Simulation summary

tetragonal Mn3Ga(112) on top of monoclinic CaGa4O7(100) was studied in r2SCAN+rVV10, where its shortest distance across equals 2.02 Å and its interface dipole equals 0.541 eV.

InGa2PBi2 in P3m1 was studied in GGA-PBEsol, where its lowest optical phonon at the zone centre (negative if imaginary) equals 20.78 cm⁻¹.

Within r2SCAN+rVV10, C3H9N9O in P2_1 is found to have a field gradient Vzz (O) of -13.0 ×10²¹ V/m², a field gradient's asymmetry (O) of 0.67, a quadrupole coupling size (O) of 8.06 MHz and a highest NQR line (O) of 2.25 MHz.

Within rev-vdW-DF2+U, Li2CrOCl5 in Cm is found to have a net magnetic moment of 0.1 μB/atom.

MnAu3 in I4/mmm was studied in r²SCAN, where its formation energy equals -0.2 eV/atom.

SrCu2 in P6/mmm was studied in r²SCAN, where its density of states within about 0.2 eV of the Fermi level equals 0.378 states/eV per atom, its mean Fermi velocity equals 7.265 10⁵ m/s, its Drude plasma energy (mean over directions) equals 5.266 eV, its Drude plasma energy (in the basal plane) equals 5.655 eV, its Drude plasma energy (along c) equals 4.386 eV and its resistivity times mean free path, ρλ (mean over directions) equals 14.33 10⁻¹⁶ Ω m².

Within r²SCAN, Co3Ni12Ir in P4/mmm is found to have a computed band gap with spin-orbit coupling of 0.00 eV.

ordered CuTe0.5S1.5 in Cc was studied in r²SCAN (remark: signs depend on the cell's orientation), where its electrons' part of the Pockels coefficient (r33) equals 0.20 pm/V, its electrons' part of the Pockels coefficient (r11) equals -4.60 pm/V, its electrons' part of the Pockels coefficient (r62) equals 1.74 pm/V, its electrons' part of the Pockels coefficient (r42) equals 1.34 pm/V, its electrons' part of the Pockels coefficient (r31) equals -1.30 pm/V and its electrons' part of the Pockels coefficient (r21) equals 1.79 pm/V.

Within r²SCAN, Fe6Sn23 in Fm-3m is found to have a mean Bader basin volume (Fe) of 14.6 Å³ and a mean Bader basin volume (Sn) of 25.2 Å³.

GaAl2BAs4 in P3m1 was studied in GGA-PBEsol, where its formation energy equals -0.1 eV/atom.

Within GGA-PBEsol, CaMg2Pt in Cmcm is found to have a formation energy of -0.6 eV/atom.

Within r2SCAN+rVV10, amorphous C:H (58 at.% C and 42 at.% H, ρ = 1.526 g/cm³) (remark: a learned potential made the glass; this method failed its lab check; its conductivities tend to be low) is found to have a Allen-Feldman thermal conductivity at 300 K of 0.778 W/(m K) and a thermal diffusivity at 300 K of 0.479 mm²/s.